Calculated properties

Within GGA-PBEsol, cadmium tin zinc oxide (CdSnZn2O4) (space group P2/m, #10) is found to have a unit-cell volume of 95.63 Å³, a number of formula units Z of 1 and a volume per atom of 11.95 Å³. Within WC, Li2SrAsH (space group Cmcm, #63) is found to have a unit-cell volume (20 atoms) of 339.8 Å³ and a volume per atom of 16.99 Å³. Within r²SCAN, the Mg-Tl-Al compound Mg2TlAl (space group Fm-3m, #225) is found to have a unit-cell volume of 347.4 Å³, a number of atoms in the cell of 16 and a volume per atom of 21.71 Å³. the La-Cu-Ga compound LaCuGa3 (space group I4mm, #107) was studied in r²SCAN, where its unit-cell volume equals 190.6 Å³ and its number of formula units Z equals 2.